La-Cu compound LaCu2 in P6/mmm, under 7.5 GPa
functional: DFT-PBEsol
lowest q = 0 optical phonon frequency ν_opt (minus sign if imaginary): 128.1 cm-1